Computed values

Calculations on tetragonal Tl2AsF5 (I4mm, no. 107) with PBEsol yield a cell volume of 301.7 Å³ and a number of formula units Z of 2.

Calculations on AuAgSc2 (Fm-3m) with MACE-MPA-0 (machine-learned potential) yield a unit cell volume of 320.9 Å³ and a number of atoms in the cell of 16.

With r2SCAN, we obtain for orthorhombic Ba2ZrO3 (barium zirconium oxide) (Immm, no. 71) a unit cell volume of 230.2 Å³ and a number of formula units Z of 2.

With HSE06, we obtain for Hg3Zn2SeTe4 (Imm2) a unit cell volume of 628.8 Å³ and a number of atoms in the cell of 20.

With r2SCAN, we obtain for tetragonal intermetallic TaMn3Pd12 (P4/mmm, no. 123) a unit cell volume (16 atoms) of 239.2 Å³.

With r2SCAN, we obtain for tetragonal intermetallic Sc2Co (I4/mcm, no. 140) a unit cell volume of 221.5 Å³ and a number of atoms in the cell of 12.

With r2SCAN, we obtain for tetragonal Ni11Sb (nickel antimonide) (P4/nmm, no. 129) a unit cell volume (Z = 2) of 290.9 Å³ and a volume per atom of 12.12 Å³.

Calculations on orthorhombic EuZnGeS4 (Fddd, no. 70) with revPBE+D3 yield a volume of the unit cell (Z = 32) of 4820 Å³.